* B1 barium oxide: PET-OMAD-S (machine-learned potential) V/N 20.9 Å3/atom
* Rb4Pu3ZrS8 in R-3m: r2SCAN+rVV10 V/N 27.2 Å3/atom